According to HSE06, CoHgC4N4Se3S (space group P1, no. 1) (remark: another spin order may be lower) has a total spin moment of 3.00 μB per formula unit.
According to PBE, intermetallic Mn3Cu3HgAl5 (space group P4mm, no. 99) (remark: another spin order may be lower) has a net magnetic moment of 6.77 μB/formula unit.
According to r2SCAN+rVV10, HgGe3Si4As2 (space group C2, no. 5) has a magnetic moment per formula unit of 0.00 μB.
At the r2SCAN+rVV10 level, alpha-lead tin tetrafluoride shows a magnetic moment of 0.00 μB per formula unit.
At the r2SCAN+U+rVV10 level, BaSr2Y2Cu2PtO10 (space group Cm) shows a total magnetic moment of 0.00 μB/formula unit.
At the r²SCAN level, RbGaSn2O6 (rubidium gallium tin oxide) (space group C2/m, no. 12) shows a net magnetic moment of 0.00 μB/formula unit.
At the r2SCAN+rVV10 level, Mg2GeSiN4 (space group Pmn2_1, no. 31) shows a magnetic moment of 0.00 μB/formula unit.
According to r²SCAN, Zr2FeSb (zirconium iron antimonide) (space group P2_1/m, no. 11) has a net magnetic moment of 0.00 μB/formula unit.
At the TASK level, manganese fluorotitanate (space group R-3, no. 148) (remark: other calculations of this phase find no net moment) shows a net moment per formula unit of 5.00 μB.
At the r2SCAN+rVV10 level, CsHg4Cl5 (cesium mercury chloride) (space group P4/nmm, no. 129) shows a magnetic moment of 0.00 μB per formula unit.
At the HSE06+D3 level, Ga2SiSe (space group I-42d, no. 122) shows a magnetic moment of 0.00 μB/formula unit.
According to r²SCAN, rocksalt lutetium monoselenide has a total magnetic moment of 0.00 μB per formula unit.
At the r²SCAN level, Zn2ZrO4 (space group P4322) shows a total spin moment per formula unit of 0.00 μB.
At the r²SCAN level, CoWF6 (space group R-3) shows a total magnetic moment of 1.00 μB/formula unit.
According to HISS, ZnIrF6 (zinc iridium fluoride) (space group P-31c, no. 163) (remark: other calculations of this phase find no net moment) has a net magnetic moment of 1.00 μB/formula unit.
According to r2SCAN+U, LaMnO3 (space group Imma) has a net magnetic moment of 4.0 μB/formula unit.
At the PBE level, TiIrCoAl (space group Pmmm) (remark: another spin order may be lower) shows a net moment per formula unit of 0.87 μB.
At the r²SCAN level, NiGeSi2P4 (space group I-42m) shows a total spin moment of 0.00 μB per formula unit.
According to r²SCAN, Pd2TiIn (space group Fm-3m) has a total spin moment per formula unit of 0.00 μB.
At the HSE06 level, intermetallic ScIrCoSn (space group F-43m, no. 216) (remark: other calculations of this phase find no net moment) shows a net magnetic moment of 1.09 μB per formula unit.
At the r²SCAN level, NaB6 (sodium boride) (space group Pm-3m, no. 221) shows a total spin moment of 0.00 μB/formula unit.
According to r²SCAN, MgTiCu2 (space group P4/mmm) (remark: other calculations of this phase find no net moment) has a total magnetic moment per formula unit of 0.51 μB.
According to r²SCAN, PrAlGeH (space group P4/nmm, no. 129) (remark: 4f moments left out) has a total magnetic moment per formula unit of 0.00 Bohr magnetons.
At the HSE06 level, stannite Cu2HgGeS4 shows a magnetic moment per formula unit of 0.00 μB.